compound, space group, system, theory, result
ZnIn2S2Se2, #1, at 8 GPa, PET-OMat-S+D3(BJ) (machine-learned potential), lowest optical phonon at the zone centre (negative if imaginary) 67.99 cm⁻¹
body-centered tetragonal In, -, "Bi_In, 1 in 32", DFT-r2SCAN, density of states within about 0.4 eV of the Fermi level 0.395 states/eV per atom